Computed values

[SevenNet-0 (machine-learned potential)] LaAgCuGe2 (I-4m2, tetragonal): unit-cell volume = 199.7 Å³, number of atoms in the cell = 10